Calculated properties

Sc₃Al₃C₂O₅ (P6₃/mmc, #194); r2SCAN; percent change of axes for 1 percent of volume (a) 0.33; percent change of axes for 1 percent of volume (c) 0.34
AmTiSbO₆ (P312, #149); r2SCAN; effective density of valence states at 300 K 2.8e+20 per cm³; distance to the next valence band of its spin 0.00 eV; distance to the valence top of the other spin 2.16 eV
Al2SbBi (R-3m); HSE06; calculated band gap 0.0 eV
C₁₈H₃₂CdN₆O₈ (C2, #5); r2SCAN+rVV10; shear modulus 5.0 GPa; Young's modulus 13.5 GPa; Poisson ratio 0.34; density 1.59 g/cm³; hydrostatic bulk modulus 13.8 GPa; universal anisotropy index 4.6